Calculated properties

## spinel manganese chromite
the RPA on the spins' coupling (on r2SCAN+U's orbitals) results
RPA energy difference ΔE = E(AFM) − E(FM): -27 meV per magnetic atom
single-anion-mediated magnetic coupling from the RPA: -3.4 meV